Simulation summary

Compound & Space group & Theory & E above hull [meV/atom] & Atomization energy per atom [eV atom⁻¹] & Mass density [g cm⁻³] \\
\hline
Sc(NO3)3·5H2O & P-1, no. 2 & r²SCAN+rVV10 & 0.0 & 3.99 & 2.00 \\